Computed values

1. MoFeRhPt [I-4m2]: DFT (r2SCAN) abs. cross section per particle volume (small sphere in water, 400–700 nm) 7.4 μm²/μm³, abs. cross section per particle volume (small sphere in water, 700–1350 nm) 2.9 μm²/μm³
2. TbHoO₂(OH)₂ [Pm]: DFT (r2SCAN) hole effective mass along [100] 0.97 m_0, m*h,b 1.4 m_0, hole effective mass mh* normal to the (001) plane 12 m_0
3. hexagonal Mg(0001) on hexagonal NbGe₂(0001): r²SCAN+rVV10 interfacial work of separation 2.01 J/m^2, d_min (film–substrate) 2.65 Å, ΔΦ (Mg relative to NbGe₂) -0.424 eV
4. Sc₃MgGa [Cmcm]: DFT (r2SCAN) average net Bader charge per Mg atom 0.33 e, average net Bader charge per Ga atom -2.87 e